Simulation summary

r2SCAN+U gives hexagonal TiO [No. 187] an energy above the convex hull of 96 meV/atom, a density of states at the Fermi level of 0.015 per eV per atom, a Sommerfeld constant without mass enhancement of 0.08 mJ/(mol K²) and a ρ_calc of 5.48 g/cm^3. In experiments on TiO (NaCl structure, Fm-3m), the density is 4.93 g/cm³ (about 16% of lattice sites vacant). r2SCAN gives rhombohedral Sc₄RhGa₂Al [No. 166] an energy above the convex hull of 96 meV/atom, a cohesive energy of 4.53 eV atom⁻¹, a density of states at the Fermi level of 0.40 per eV per atom, a Sommerfeld constant without mass enhancement of 7.52 mJ/(mol K²) and a ρ_calc of 5.09 g/cm^3. r2SCAN predicts that monoclinic Cr₅Rh₆Sb [No. 12] has an energy above the convex hull of 0.0 meV/atom, a cohesive energy of 4.62 eV atom⁻¹, a density of states at the Fermi level of 0.73 per eV per atom, a Sommerfeld constant without mass enhancement of 20.8 mJ/(mol K²), a ρ_calc of 9.77 g/cm^3 and a SOC-corrected formation energy of -0.226 eV atom⁻¹. r2SCAN+U predicts that trigonal BiFeIrO₆ [No. 163] has an energy above the convex hull of 122 meV/atom, a density of states at the Fermi level of 0.25 per eV per atom, a Sommerfeld constant without mass enhancement of 5.40 mJ/(mol K²), a ρ_calc of 8.78 g/cm^3 and a SOC-corrected formation energy of -1.068 eV atom⁻¹. r2SCAN gives orthorhombic Zr₃ZnN [No. 63] an energy above the convex hull of 0.0 meV/atom, a cohesive energy of 5.68 eV atom⁻¹, a density of states at the Fermi level of 0.67 per eV per atom, a Sommerfeld constant without mass enhancement of 7.90 mJ/(mol K²) and a ρ_calc of 6.85 g/cm^3. r2SCAN+rVV10 predicts that tetragonal Ag₃Br₄ [No. 141] has an energy above the convex hull of 32 meV/atom, a cohesive energy of 2.57 eV atom⁻¹, a density of states at the Fermi level of 0.73 per eV per atom, a Sommerfeld constant without mass enhancement of 11.97 mJ/(mol K²) and a ρ_calc of 5.62 g/cm^3. r2SCAN+U gives tetragonal Sr₈Mn₃RuO₁₆ [No. 139] an energy above the convex hull of 2 meV/atom, a density of states at the Fermi level of 0.04 per eV per atom, a Sommerfeld constant without mass enhancement of 2.5 mJ/(mol K²) and a ρ_calc of 5.47 g/cm^3. r2SCAN+rVV10 gives monoclinic Na₃YPa₂Se₆ [No. 12] an energy above the convex hull of 40 meV/atom, a cohesive energy of 4.78 eV atom⁻¹, a density of states at the Fermi level of 0.17 per eV per atom, a Sommerfeld constant without mass enhancement of 4.7 mJ/(mol K²), a ρ_calc of 5.91 g/cm^3 and a SOC-corrected formation energy of -1.638 eV atom⁻¹. r2SCAN predicts that orthorhombic Pd₄PtAg [No. 70] has an energy above the convex hull of 20 meV/atom, a cohesive energy of 4.18 eV atom⁻¹, a density of states at the Fermi level of 0.98 per eV per atom, a Sommerfeld constant without mass enhancement of 13.92 mJ/(mol K²), a ρ_calc of 13.15 g/cm^3 and a SOC-corrected formation energy of -0.029 eV atom⁻¹. r2SCAN gives triclinic Ni₄CuZn₇ [No. 2] an energy above the convex hull of 66 meV/atom, a cohesive energy of 2.88 eV atom⁻¹, a density of states at the Fermi level of 0.41 per eV per atom, a Sommerfeld constant without mass enhancement of 11.5 mJ/(mol K²) and a ρ_calc of 8.64 g/cm^3. r2SCAN predicts that orthorhombic Nb₂Au₂Al [No. 65] has an energy above the convex hull of 39 meV/atom, a cohesive energy of 4.94 eV atom⁻¹, a density of states at the Fermi level of 0.72 per eV per atom, a Sommerfeld constant without mass enhancement of 8.45 mJ/(mol K²), a ρ_calc of 11.78 g/cm^3 and a SOC-corrected formation energy of -0.308 eV atom⁻¹. r2SCAN gives tetragonal UCo₄B₄ [No. 137] an energy above the convex hull of 18 meV/atom, a cohesive energy of 5.80 eV atom⁻¹, a density of states at the Fermi level of 0.41 per eV per atom, a Sommerfeld constant without mass enhancement of 8.73 mJ/(mol K²), a ρ_calc of 9.78 g/cm^3 and a SOC-corrected formation energy of -0.354 eV atom⁻¹. When it is measured, the density is 9.39 g/cm³ (CeCo4B4 type, X-ray diffraction).